DFT results

- tetragonal CaFeZnP in P4/nmm: DFT (r2SCAN) EFG tensor eigenvalue Vzz for Ca -1.95 ×10²¹ V/m², η of the EFG at Ca 0.17, absolute value of the nuclear quadrupole coupling constant of calcium 1.92 MHz, highest Ca NQR frequency 0.411 MHz, EFG tensor eigenvalue Vzz for Fe 1.13 ×10²¹ V/m², η of the EFG at Fe 0.63
- orthorhombic Ba3PdGa3 in Cmcm: DFT (r2SCAN) Re εr at 633 nm wavelength 2.3, Im(ε) at 633 nm 15
- Sb2Se3 in R-3c: HSE06 + SOC intrinsic σ/τ at 300 K 0.0095 ×10¹⁸ per Ω m s, intrinsic σ/τ at 600 K 0.48 ×10¹⁸ per Ω m s, intrinsic σ/τ at 900 K 2.2 ×10¹⁸ per Ω m s
- monoclinic K3Er(SO4)3 in Pc: r2SCAN shifted to the HSE06 gap long-wavelength limit of the optical refractive index n∞ 1.57, electronic part of the relative permittivity (εel) 2.46, real part of the complex refractive index at 589 nm 1.58, Δn (long-wavelength limit) 0.009, birefringence at a wavelength of 589 nm 0.010, Abbe value 80
- amorphous boron-carbon-nitrogen (26 at.% B, 65 at.% C and 9 at.% N, density 2.382 g/cm³): r2SCAN+rVV10 (remark: a learned potential made the glass; this method failed its lab check; its conductivities tend to be low) κAF(100 K) 0.449 W/(m K), κAF(150 K) 0.829 W/(m K), κAF(200 K) 1.21 W/(m K), κAF(250 K) 1.56 W/(m K), κAF(400 K) 2.30 W/(m K), κAF(500 K) 2.59 W/(m K)
- tetragonal NbV5Mo4 in P4/mmm: DFT (r2SCAN) nearest-neighbour V–Mo distance 2.62 Å, nearest-neighbour Nb–V distance 2.74 Å
- rhombohedral CdZn6Se7 in R3m: DD-RSH-CAM computed E_gap 2.21 eV
- corundum-type Ga2O3, point defect H_i, in the growth that favours it most: r2SCAN with HSE06 band edges energy of formation for net charge +1 with the electron chemical potential at the VBM -1.76 eV, energy of formation for net charge 0 with the electron chemical potential at the VBM 2.85 eV, energy of formation for net charge -1 with the electron chemical potential at the VBM 7.84 eV
- monoclinic BaSnO2 in P21/c: DFT (r2SCAN) elastic constant C11 86.8 GPa, elastic constant C12 31.2 GPa, elastic constant C13 45.3 GPa, elastic constant C22 76.1 GPa, elastic constant C23 39.2 GPa, elastic constant C33 83.6 GPa
- monoclinic YTaO4 in P21/c, holes: HSE06 + SOC S at carrier concentration 1e+18 cm⁻³ and T = 900 K 868 μV K⁻¹, S at carrier concentration 1e+19 cm⁻³ and T = 900 K 670 μV K⁻¹, S at carrier concentration 1e+20 cm⁻³ and T = 900 K 472 μV K⁻¹, S at carrier concentration 1e+21 cm⁻³ and T = 900 K 276 μV K⁻¹
- orthorhombic Sc3PtC in Imma: DFT (r2SCAN) unscreened Drude plasma frequency ħω_p 2.07 eV, minimum unscreened ħω_p over polarizations 1.51 eV, lowest bulk plasmon energy 12.40 eV, opaque-surface solar absorptance α_sol 53 %, light transmittance τv of a 10 nm layer 29 %, hyperbolic bandwidth 0.00 eV
- monoclinic LiSb3O8 in P21/c, 121Sb Mössbauer resonance: DFT (r2SCAN) ⟨δ⟩ relative to InSb 8.19 mm/s
- ScNi4Ag in F-43m: DFT (r2SCAN) bulk modulus K 166 GPa
- tetragonal Ir3Ga2Al in P4/mmm: DFT (PBEsol) near-Fermi-level density of states (DOS, window half-width ≈ 0.2 eV) 0.365 states/eV per atom, G_VRH 73.20 GPa, polycrystalline Young's modulus (Hill) 199.7 GPa, C11 321.6 GPa, C12 202.3 GPa, C13 211.9 GPa
- rhombohedral Sc4RhCu2In in R-3m: DFT (r2SCAN) number of electrons in occupied 3d states per Sc atom 1.9, centre of gravity of the occupied Sc 3d states with respect to the Fermi energy -2.04 eV, number of electrons in occupied 4d states per Rh atom 8.4, centre of gravity of the occupied Rh 4d states with respect to the Fermi energy -2.90 eV, number of electrons in occupied 3d states per Cu atom 9.7, centre of gravity of the occupied Cu 3d states with respect to the Fermi energy -3.22 eV
- tetragonal Rb3Ge2Cl7 in I4/mmm: r2SCAN+rVV10 energy above the hull (EAH) 38 meV/atom, cohesive energy Ec 3.30 eV/atom, ρ 3.04 g/cm3